HISS gives NiO6Sr2U (space group Fm-3m) a cell volume (40 atoms) of 540.3 Å³.
PBE gives Heusler Co2MnSb a cell volume of 217.9 Å³ and a number of formula units Z of 4.
r2SCAN+D4 gives AlSeSi (space group R-3m) a cell volume (hexagonal axes, Z = 6) of 422.6 Å³.
r2SCAN gives HMoOs (space group Pmma) a cell volume (6 atoms) of 62.58 Å³.
PBE gives Cs2PbTe2 (space group Cmc21) a cell volume of 1046 Å³ and a number of formula units Z of 4.
PBE predicts that LiSSbSe (space group Pm) has a cell volume of 189.3 Å³ and a number of atoms in the cell of 8.
r2SCAN predicts that Hf2Ni7 (space group C2/m) has a cell volume of 223.7 Å³ and a number of formula units Z of 2.
r2SCAN gives Co2Fe3 (space group I4/mmm) a cell volume (Z = 2) of 115.1 Å³.
r2SCAN gives Ga3Mg7 (space group P6_3mc) a cell volume of 416.8 Å³, a number of atoms in the cell of 20 and a volume per atom of 20.84 Å³.
r2SCAN predicts that B4Ba3O17Si4 (space group P-1) has a cell volume (Z = 1) of 344.4 Å³ and a volume per atom of 12.30 Å³.
r2SCAN predicts that Au2HgS3SeSi (space group Cm) has a cell volume (16 atoms) of 383.2 Å³.
LAK predicts that AlAsGaSb (space group Pmm2) has a cell volume of 108.6 Å³ and a number of formula units Z of 1.
MACE-MPA-0+D3(BJ) (machine-learned potential) gives I6MgPb2 (space group C2/m) a cell volume of 715.2 Å³, a number of formula units Z of 2 and a volume per atom of 39.74 Å³.
rigid-ion Morse (force field) predicts that BaO6SrTiZr (space group Pmm2) (remark: doubtful) has a cell volume of 134.9 Å³, a number of formula units Z of 1 and a volume per atom of 13.49 Å³.
PBE+U predicts that EuNb4O16Ta2 (space group Amm2) has a cell volume (46 atoms) of 615.9 Å³.
r2SCAN gives trinickel boride (Ni3B) (space group Pnma) a cell volume of 146.2 Å³ and a number of formula units Z of 4.